Simulation summary

crystal & symmetry & method & result \\
\hline
TcCoAl$_{4}$ & Cmmm & r²SCAN & conventional cell volume 160.7 Å³; number of atoms in the cell 12; volume per atom 13.39 Å³ \\
PbGa2MgN4 & I-42m, no. 121 & PET-OMAD-S+D3(BJ) (machine-learned potential) & conventional cell volume 205.2 Å³; number of atoms in the cell 16 \\
Ga$_{3}$PAs$_{2}$ & I$\bar{4}$m2 & GGA-PBEsol & conventional cell volume 261.3 Å³; number of formula units Z 2; volume per atom 21.77 Å³ \\
MgZn3Si4N8 & P1 & PET-OMAD-S (machine-learned potential) & conventional cell volume 165.9 Å³; number of atoms in the cell 16 \\